DFT results

Calculations on rutile SnO2 in P42/mnm with DFT-r2SCAN yield a total magnetic moment per formula unit of 0.00 μB. With DFT-HSE06, we obtain for Cd2 O7 P2 in #2 a magnetic moment of 0.00 μB/formula unit. Calculations on C6 Cs2 Fe1 N6 Ni1 in #225 with r²SCAN+rVV10 (remark: the magnetic order is undecided) yield a total spin moment of 2.00 μB per formula unit. With r²SCAN+rVV10, we obtain for Si3 Y5 in #193 a net magnetic moment per formula unit of 0.00 μB.